Sc6TeO12 (R-3) by DFT-r2SCAN → magnetic moment 0.00 μB/formula unit
Co2Fe (R3m) by DFT-PBEsol (remark: another spin order may be lower) → total spin moment 5.47 μB/formula unit